| Formula | Symmetry | System | Functional | Remark | Result |
|---|---|---|---|---|---|
| YMgNi2Ga2 | P-3m1 | - | DFT-r2SCAN | - | volume per atom 17 Å³/atom |
| mercury cadmium sulfide HgCd2S3 | Cmc21, no. 36 | - | r2SCAN and r2SCAN+rVV10 | signs depend on the cell's orientation | ionic contribution to the clamped EO tensor element r33 4.32 pm/V; ionic contribution to the clamped EO tensor element r23 -2.17 pm/V; ionic contribution to the clamped EO tensor element r42 -1.41 pm/V; ionic contribution to the clamped EO tensor element r51 -1.39 pm/V; ionic contribution to the clamped EO tensor element r13 -1.28 pm/V |
| amorphous C52H48 at 1.373 g/cm³ | - | - | r2SCAN+rVV10 | a learned potential made the glass | elastic modulus 37.9 GPa; mean coordination number ⟨r⟩ 3.30; bond length (mean) 1.442 Å; formation energy relative to the pure elements 0.0654 eV/atom; pressure P 1.2 GPa |
| calcium nickel palladium oxide CaNiPd3O8 | R-3m, no. 166 | 300 K | r2SCAN+U | - | median v_g of heat-carrying phonons along the κ_max direction 3.3 km s⁻¹; median heat-carrier lifetime in the most thermally conductive direction 18 ps |
| Pb3Cd3(BO3)4 | P63/m, no. 176 | - | DFT-r2SCAN | - | electron polaron coupling constant α 4.83; e⁻ polaron binding energy 198 meV; polaron mass for electrons 4.9 m_0; ⟨ħω_LO⟩ 38 meV |
| vanadium cobalt boride V3Co4B7 | Cmcm, no. 63 | - | DFT-r2SCAN | - | ρ × λ (worst axis) 38.8 ×10⁻¹⁶ Ω m²; transport spin polarization 26 % |
| intermetallic NaMnBi | P4/nmm, no. 129 | neutral H interstitial (H_i), vs. pure elements, 24 atoms/cell | DFT-PBEsol | - | defect formation enthalpy ΔH_f 0.4 eV |
| O0.6Al0.4 glass | - | Hf on the Al site (Hf_Al), site-averaged | DFT-r2SCAN | the same calculation in HSE06 failed its lab check; a learned potential made the glass | (+1/0) donor level above the valence band 4.11 eV; (0/-1) acceptor level above the valence band 4.00 eV; (+1/-1) transition level above the valence band 4.05 eV |
| platinum sulfide Pt3S4 | Pm-3n, no. 223 | - | LAK | - | average DOS within approximately ±0.4 eV of the Fermi level 1.123 states/eV per atom |
| YNiIn2 | Cmcm | (001) surface, 7.3 Å film | DFT (LDA) | - | work function φ 4.2 eV |
| NaSrCaGeN3 | C2/c, no. 15 | - | DFT-r2SCAN | - | ΔH_f -0.6 eV/atom |
| CaNiCuGa2 | I-4m2 | - | DFT-r2SCAN | - | volume per atom 17 Å³/atom |
| uranium oxyselenide | P4/nmm, no. 129 | (113) surface plane, Se termination above U | DFT-r2SCAN | - | tensile surface stress τ averaged over in-plane directions 0.3 N/m |
| rubidium actinium plutonium telluride Rb2AcPuTe4 | P2/m, no. 10 | - | r2SCAN+rVV10 | - | volume per atom 41 Å³/atom |
| intermetallic Sc2AuAl | P4/mmm, no. 123 | - | DFT-r2SCAN | - | DOS at the Fermi level (SOC included) 0.51 per eV per atom |
| cesium thallium technetium fluoride CsTlTcF6 | P42nm, no. 102 | - | DFT-r2SCAN | - | volume per atom 22 Å³/atom |
| cerium iridium silicide CeIrSi3 | I4mm, no. 107 | - | DFT-r2SCAN | - | shear modulus 71.1 GPa; Young's modulus E 180 GPa; Poisson ratio 0.27; ρ_calc 7.84 g/cc; bulk modulus 129 GPa; universal anisotropy index (5G_V/G_R + K_V/K_R − 6) 0.02 |
| niobium cobalt boride Nb3Co4B7 | Cmcm, no. 63 | - | DFT-r2SCAN | - | DOS(E_F) 0.37 per eV per atom |
| Al2Cu2S2TeSe | Cm, no. 8 | at the lattice parameters of Sc2Cu2S2TeSe | DFT-PBEsol | - | minimum optical phonon frequency ω_min at the Γ point (imaginary modes negative) 33.76 cm-1 |
| CsAsCl6 | F-43m, no. 216 | - | DFT-HSE06 | doubtful | hole effective mass (harmonic mean over directions) 3.131 m_0 |
| calcium copper oxide CaCu2O4 | I41/a, no. 88 | - | DFT-r2SCAN | - | vibrational Helmholtz free energy at 50 K 70 meV atom⁻¹; vibrational Helmholtz free energy at 100 K 69 meV atom⁻¹; vibrational Helmholtz free energy at 200 K 61 meV atom⁻¹; vibrational Helmholtz free energy at 298 K 47 meV atom⁻¹; vibrational Helmholtz free energy at 600 K -33 meV atom⁻¹; vibrational Helmholtz free energy at 1000 K -194 meV atom⁻¹ |
| NiAs-type IrSn | P63/mmc | at 300 K | DFT-r2SCAN | metallic, and in good metals electrons carry most of the heat; the lattice part leaves out scattering by electrons, so may be too high | electronic thermal conductivity from the Wiedemann–Franz law at 300 K 75 W/m·K; phonon thermal conductivity 6.9 W/m·K; lattice thermal conductivity κ_pure of isotopically pure material 7.0 W/m·K; phonon thermal conductivity for a grain size of 100 nm 5.0 W/m·K; phonon thermal diffusivity 3.4 mm²/s; C_V per unit volume 2.06 MJ/(m³ K); heat-capacity-weighted relative anharmonic linewidth (% of phonon frequency) 1.5 |
| HfSiC2 | P63mc, no. 186 | pressure: 5 GPa | WC | - | volume per atom 13 Å³/atom |
| BaSrAu2Sn | C2 | - | DFT-HSE06 | - | average DOS within approximately ±0.4 eV of the Fermi level 0.257 states/eV per atom |
| TlMgUCl6 | P-31c | - | r2SCAN+U | - | abs(m_spin) on U (SOC) 2.61 μB; net spin moment with SOC 2.90 μB per formula unit |
| intermetallic LaYCuZn | P4mm, no. 99 | - | DFT-r2SCAN | - | occupation n_3d per Cu atom 9.7; band center ε_3d − E_F of occupied Cu states -3.11 eV; occupation n_3d per Zn atom 9.9; band center ε_3d − E_F of occupied Zn states -7.24 eV |
| Sn5SbTe4 | R-3m, no. 166 | - | r2SCAN+rVV10 | - | ρ_calc 6.62 g/cc; ΔE vs. competing phases 14 meV atom⁻¹; cohesive energy of the solid 3.23 eV/atom; density of states at the Fermi level 0.35 per eV per atom |
| pyrite iron(II) disulfide | - | - | r2SCAN with spin–orbit coupling | The undoped crystal's own electrons and holes change the coefficient by 10 μV/K or more up to 10¹⁸ per cm³ at 600 K and up to 10²⁰ at 900 K, and the second set's often at heavier doping and lower temperature too. Those values, of which some even have their sign reversed, hang on the gap, and on giving electrons and holes the same relaxation time. r2SCAN usually makes a gap too narrow; The holes are so heavy that they may hop rather than move in bands, which the calculation assumes | intrinsic thermopower at 600 K with a scattering rate proportional to the density of states -660 μV/K; intrinsic thermopower at 900 K with a scattering rate proportional to the density of states -411 μV/K |
| cesium sodium silicide Cs3NaSi4 | Cmcm, no. 63 | - | DFT-r2SCAN | - | occupation n_5p per Cs atom 5.9; Cs 5p-band center vs. VBM (occupied states) -9.57 eV; occupation n_3p per Si atom 3.1; Si 3p-band center vs. VBM (occupied states) -1.54 eV |
| palladium bismuth sulfide Pd3Bi2S2 | I213, no. 199 | - | r2SCAN with spin–orbit coupling | The undoped crystal's own electrons and holes change the coefficient by 10 μV/K or more up to 10²¹ per cm³ at 300 K, up to 10²¹ at 600 K and up to 10²¹ at 900 K, and the second set's often at heavier doping and lower temperature too. Those values, of which some even have their sign reversed, hang on the overlap, and on giving electrons and holes the same relaxation time. r2SCAN can close a real gap | equilibrium electron-hole pair density of the undoped crystal at 300 K 1.3e+21 cm^-3; equilibrium electron-hole pair density of the undoped crystal at 600 K 1.4e+21 cm^-3; equilibrium electron-hole pair density of the undoped crystal at 900 K 1.5e+21 cm^-3 |
| Cu(HSeO3)2·2H2O | P21/c, no. 14 | - | r2SCAN+rVV10 | - | √⟨u_a²⟩ of Se at 298 K 0.101 Å; rms displacement of Se along the b axis at 298 K 0.105 Å; u_rms,∥c(Se, 298 K) 0.091 Å; √⟨u_a²⟩ of O at 298 K 0.132 Å; rms displacement of O along the b axis at 298 K 0.138 Å; u_rms,∥c(O, 298 K) 0.115 Å |
| N0.55Si0.3B0.15 glass (2.854 g/cm3) | - | - | r2SCAN+rVV10 | a learned potential made the glass | c_v (harmonic, 500 K) 1.04 J/g·K; c_v (harmonic, 600 K) 1.13 J/g·K |